Calculated properties

Ca4MnO5 (No. 12), double counting: following, kelvin: 600 by PBEsol+DMFT at 600 K -> smaller of the magnetic-ion shares of the valence and conduction band edge states in DMFT, taken as 0 when no gap exists or a wide band sets it 28 %, average long-lived magnetic moment of the Mn atoms from DMFT 4.9 μB
NbVSe4 (No. 187), j: 0.3, double counting: fixed, kelvin: 600 by PBEsol+DMFT at 600 K with J = 0.3 eV and a fixed double counting -> smaller of the magnetic-ion shares of the valence and conduction band edge states in DMFT, taken as 0 when no gap exists or a wide band sets it 0.0 %